According to r2SCAN+rVV10, NaCl-type ThP(100) on a kesterite-type Cu2ZnGeTe4(001) substrate (remark: this method failed a lab check: work of separation) has a separation work of 1.55 J/m².
At the r2SCAN+rVV10 level, trigonal BeF2(10-11) on a cubic perovskite RbCaF3(100) substrate shows a separation work of 1.18 J/m², a shortest distance across the interface of 1.53 Å and an interface dipole Δ of 2.94 eV.